{"formula": "Si2SnGe", "sg": "C2/m", "xc": "MS1", "average Fermi velocity [10⁵ m/s]": 9.006}
{"formula": "Ca2Ni5Zn12", "sg": "R-3m", "xc": "DFT (r2SCAN)", "Ni 3d electron count per atom (filled states)": 9.1, "band center ε_3d − EF of occupied Ni states [eV]": -1.70, "Zn 3d electron count per atom (filled states)": 10, "band center ε_3d − EF of occupied Zn states [eV]": -7.55}
{"formula": "Sr2FeN2", "sg": "C2/m, No. 12", "xc": "DFT (r2SCAN)", "average QTAIM atomic volume of Sr [Å³]": 19.2, "average QTAIM atomic volume of Fe [Å³]": 17.8, "average QTAIM atomic volume of N [Å³]": 17.7}
{"formula": "CdTe (110)/RbSmS2 (10-14) heterointerface", "xc": "r2SCAN+rVV10 with HSE06 band edges", "remark": "4f levels left out", "valence-band edge of CdTe above that of RbSmS2 [eV]": 0.874, "conduction-band edge of CdTe above that of RbSmS2 [eV]": -0.924}
{"formula": "alpha-Sr2VO4", "sg": "I4/mmm", "case": "+3% biaxial strain in the (001) plane", "xc": "r2SCAN+SOC", "electronic density of states near the Fermi level (within about 0.2 eV) [states/eV per atom]": 0.467, "largest atomic spin magnetic moment [Bohr magnetons]": 0.990, "max. abs. orbital moment on a single atom [Bohr magnetons]": 0.040}
{"formula": "amorphous Sn35In26Ga24Si15 oxide", "xc": "r2SCAN+rVV10", "remark": "a learned potential made the glass; this method failed its lab check; its conductivities tend to be low", "Allen-Feldman thermal conductivity at 600 K [W/m-K]": 0.822}
{"formula": "Hf6Ru5Ir", "sg": "Immm, No. 71", "xc": "DFT (r2SCAN)", "bare plasma frequency ωpl [eV]": 4.04, "√⟨v_F²⟩ [×10⁵ m/s]": 5.56, "product of electrical resistivity ρ and carrier mean free path λ [×10⁻¹⁶ Ω m²]": 18.3, "ħω_p,min [eV]": 3.84, "highest plasma frequency ωp in any direction [eV]": 4.32, "ρ × λ (best axis) [×10⁻¹⁶ Ω m²]": 15.2}
{"formula": "a-(Ge0.54Si0.26Ti0.2)O2", "xc": "r2SCAN+rVV10", "remark": "a learned potential made the glass", "density ρ [g/cm^3]": 3.254, "Young's modulus [GPa]": 53.622, "average cation coordination number": 4.185, "average bond length [Å]": 1.740, "formation energy E_f [eV per atom]": -2.328}
{"formula": "Al5As3Sb2", "sg": "Imm2, No. 44", "case": "+1% (001) biaxial strain", "xc": "hybrid DFT (HSE06)", "calculated smallest direct gap [eV]": 1.403}
{"formula": "CaZn2As2", "sg": "P-3m1, No. 164", "xc": "HSE06 with spin–orbit coupling", "intrinsic thermopower at 600 K [μV/K]": -252, "intrinsic thermopower at 900 K [μV/K]": -215}
{"formula": "NbRuNiAl", "sg": "I-4m2", "xc": "rSCAN", "electronic density of states near the Fermi level (within about 0.2 eV) [states/eV per atom]": 0.616, "average Fermi velocity [10⁵ m/s]": 2.429}
{"formula": "Pd2Se3", "sg": "Pmmn", "xc": "r2SCAN+rVV10", "volume [Å³ per atom]": 23.7}
{"formula": "FeSn2", "sg": "I4/mcm", "case": "at 300 K", "xc": "DFT (r2SCAN)", "remark": "metallic, and in good metals electrons carry most of the heat; the lattice part leaves out scattering by electrons, so may be too high", "electronic thermal conductivity at room temperature from the Wiedemann–Franz law (PBEsol) [W/m-K]": 21, "phonon thermal conductivity [W/m-K]": 5.2, "lattice thermal conductivity κl in the absence of isotopic disorder [W/m-K]": 5.3, "lattice thermal conductivity κL for 100 nm grains [W/m-K]": 3.3, "lattice thermal diffusivity [mm²/s]": 2.5, "constant-volume heat capacity [MJ/(m³ K)]": 2.08, "heat-capacity-weighted anharmonic phonon linewidth as a percentage of frequency": 1.4}
{"formula": "Mn3PtO8", "sg": "R-3m, No. 166", "case": "300 K", "xc": "r2SCAN+U+rVV10", "phonon frequency below which 50% of the heat is carried for a grain size of 100 nm [1/cm]": 133, "phonon frequency below which 90% of the heat is carried for a grain size of 100 nm [1/cm]": 311}
{"formula": "CdMoF6", "sg": "R-3, No. 148", "xc": "PET-OMat-S (machine-learned potential)", "volume [Å³ per atom]": 16.9}
{"formula": "Ca2Pt3O8", "sg": "R-3m, No. 166", "case": "Ca-on-Pt antisite", "xc": "hybrid DFT (HSE06)", "remark": "further charges may be stable", "(2-/1-) CTL above the VBM [eV]": 1.00, "(2-/1-) CTL below the CBM [eV]": 1.91}
{"formula": "R-3m Bi2GeTe4(0001) on Fm-3m CaF2(111)", "xc": "r2SCAN+rVV10", "work per unit area to separate the interface into two free surfaces [J/m2]": 0.21, "shortest nearest-neighbor distance across the interface [Å]": 3.20, "dipole potential step across the interface [eV]": 0.16}
{"formula": "Ca2Mg", "sg": "I4/mmm, No. 139", "xc": "DFT (r2SCAN)", "imaginary part of the dielectric constant due to interband transitions at 0.5 eV": 38, "imaginary part of the dielectric constant due to interband transitions at 0.75 eV": 25, "imaginary part of the dielectric constant due to interband transitions at 1 eV": 21, "imaginary part of the dielectric constant due to interband transitions at 1.25 eV": 12, "imaginary part of the dielectric constant due to interband transitions at 1.5 eV": 7.1, "imaginary part of the dielectric constant due to interband transitions at 2 eV": 4.0}
{"formula": "iron tetraphosphide", "sg": "C2221, No. 20", "xc": "DFT (r2SCAN)", "remark": "signs depend on the cell's orientation", "nonlinear optical coefficient d14 [pm/V]": -48.7}
{"formula": "NaZn13-type LaCo13", "experiment": "saturation moment per atom = 1.45 μB (NaZn13 type)", "xc": "DFT (r2SCAN)", "volume magnetization μ0M [T]": 1.48, "DOS spin polarization at EF [%]": -78}
{"formula": "MgYGaO4", "sg": "Imma", "xc": "DFT (PBEsol)", "B0 [GPa]": 154}
{"formula": "ScRu2Al", "sg": "Imm2", "xc": "DFT (r2SCAN)", "mean Bader effective charge QB of Sc [e]": 1.46, "mean Bader effective charge QB of Ru [e]": -1.48, "mean Bader effective charge QB of Al [e]": 1.51}
{"formula": "LiMg2InSe4", "sg": "Pmn21, No. 31", "case": "Zn on the In site", "xc": "r2SCAN+rVV10 with HSE06 band edges", "remark": "further charges may be stable", "number of unpaired electrons (q = 0)": 1, "number of unpaired electrons (q = -1)": 0.00}
{"formula": "RbInCrCl6", "sg": "C2, No. 5", "xc": "r2SCAN+U+rVV10", "average QTAIM atomic volume of Rb [Å³]": 28.7, "average QTAIM atomic volume of In [Å³]": 13.7, "average QTAIM atomic volume of Cr [Å³]": 11.6, "average QTAIM atomic volume of Cl [Å³]": 32.2}
{"formula": "Rb4RhO4", "sg": "I4/m, No. 87", "xc": "hybrid DFT (HSE06)", "calculated min. direct gap [eV]": 2.55}
{"formula": "CdIn2SeTe3", "sg": "P1, No. 1", "xc": "r2SCAN+D3(BJ)-ATM", "calculated largest gap near EF [eV]": 1.317, "calculated ε(lowest unoccupied) − ε(highest occupied) [eV]": 1.317}
{"formula": "Sc11V4O25", "sg": "P1, No. 1", "xc": "r2SCAN+U", "enthalpy of formation [eV per atom]": -3.45}
{"formula": "SrZrV2O8", "sg": "C2/m, No. 12", "case": "electron transport", "xc": "HSE06 with spin–orbit coupling", "Seebeck coefficient S at T = 900 K and doping concentration 1e+18 cm⁻³ [μV/K]": -671, "Seebeck coefficient S at T = 900 K and doping concentration 1e+19 cm⁻³ [μV/K]": -473, "Seebeck coefficient S at T = 900 K and doping concentration 1e+20 cm⁻³ [μV/K]": -277, "Seebeck coefficient S at T = 900 K and doping concentration 1e+21 cm⁻³ [μV/K]": -97}
{"formula": "CuCdF4", "sg": "I4/mcm, No. 140", "case": "300 K", "xc": "DFT (r2SCAN)", "phonon thermal conductivity [W/m-K]": 3.6, "lattice thermal conductivity κl in the absence of isotopic disorder [W/m-K]": 3.6, "lattice thermal conductivity κL for 100 nm grains [W/m-K]": 2.7, "lattice thermal diffusivity [mm²/s]": 1.2, "constant-volume heat capacity [MJ/(m³ K)]": 2.95, "heat-capacity-weighted anharmonic phonon linewidth as a percentage of frequency": 4.2}
{"formula": "La2BiO2 (101)/Li3N (11-20) interface", "xc": "r2SCAN+rVV10", "remark": "this method failed a lab check: work of separation", "work per unit area to separate the interface into two free surfaces [J/m2]": 1.12}
{"formula": "RbTlGeSeS2", "sg": "C2/m, No. 12", "xc": "r2SCAN+rVV10", "principal component of the electric field gradient at the germanium site [×10²¹ V/m²]": 6.84, "quadrupole asymmetry parameter for germanium": 0.94, "Ge NQCC (absolute value) [MHz]": 32.4, "highest NQR transition frequency for Ge [MHz]": 4.99, "principal component of the electric field gradient at the selenium site [×10²¹ V/m²]": 34.1, "quadrupole asymmetry parameter for selenium": 0.11}
{"formula": "EuMn7O12", "sg": "Im-3, No. 204", "xc": "r2SCAN+U", "reflectivity (450 nm) [%]": 13, "reflectivity (550 nm) [%]": 12, "reflectivity (633 nm) [%]": 12, "reflectivity (650 nm) [%]": 13}